Q: What does HSE06 give for a vacancy of Ge next to a vacancy of Si in zinc-blende SiGe (F-43m) (an ordered alloy) (remark: v_Ge–v_Si can rearrange into a lower defect; v_Ge(0) can rearrange into a lower defect)?
A: The binding energy ((V_Ge-V_Si)⁺¹ from V_Ge⁰ + V_Si⁺¹, positive means attraction) is 1.90 eV and the binding energy ((V_Ge-V_Si)⁻¹ from V_Ge⁰ + V_Si⁻¹, positive means attraction) is 1.94 eV.

Task: estimate the HSE06 result for a Mg-on-In substitution neighboring a C-on-P substitution in zinc-blende InP (remark: the host may rearrange around C_P–Mg_In(+2)).
Answer: binding energy (Fermi energy at the valence band edge, positive means attraction) 0.21 eV

Task: estimate the HSE06 result for an interstitial H atom neighboring an As-on-Ge substitution in rutile GeO2 (P42/mnm).
Answer: binding energy ((As_Ge-H_i)⁺² from As_Ge⁺¹ + H_i⁺¹, positive means attraction) -0.37 eV and binding energy ((As_Ge-H_i)⁰ from As_Ge⁻¹ + H_i⁺¹, positive means attraction) 0.86 eV

Task: estimate the HSE06 result for C on N's site next to a vacancy of N in Si2N2O (Cmc21) (remark: C_N–v_N can rearrange into a lower defect; v_N(+3) can rearrange into a lower defect; v_N can rearrange into a lower defect).
Answer: binding energy (Fermi energy at the valence band edge, positive means attraction) 0.11 eV